Crystal; Symmetry; Theory; Result
CH7P7Se4; Pc; rVV10; "unit cell volume 708.2 Å³; number of formula units Z 2"
V3MoCo3Al; P-6m2; PBEsol; unit cell volume (Z = 1) 98.06 Å³
Zr5Ge3; #140; r2SCAN; unit cell volume (32 atoms) 632.6 Å³
CoS2O7; #2; PBEsol; "unit cell volume 262.8 Å³; number of formula units Z 2; volume per atom 13.14 Å³"
Rb2NaCuF6; #225; r2SCAN+U; "unit cell volume 582.8 Å³; number of formula units Z 4"
Y3AgRh2Te4; #122; r2SCAN+rVV10; unit cell volume (40 atoms) 929.6 Å³
AgCuTiTe3; #12; r2SCAN; "unit cell volume (24 atoms) 605.5 Å³; volume per atom 25.23 Å³"
Rb2PtSe2; Immm; r2SCAN+rVV10; unit cell volume (10 atoms) 287.0 Å³
KCdFBrCl; #1; r2SCAN; "unit cell volume 544.1 Å³; number of formula units Z 4"
KSnI2Br; #123; SevenNet-0 (machine-learned potential); unit cell volume (Z = 1) 225.5 Å³
TiNiAgAl; #216; HSE06; unit cell volume (Z = 4) 229.7 Å³
Cd2OS; #156; optB86b-vdW; unit cell volume (4 atoms) 82.91 Å³
Mg2Al3B10; #191; r2SCAN; "unit cell volume 131.8 Å³; number of formula units Z 1"
BaCaN4; C2; HSE06; "unit cell volume 187.5 Å³; number of atoms in the cell 12"
Pd5Cu; #123; PBEsol; "unit cell volume 84.16 Å³; number of atoms in the cell 6; volume per atom 14.03 Å³"
AuGaS2; #12; PBE; "unit cell volume 147.6 Å³; number of atoms in the cell 8"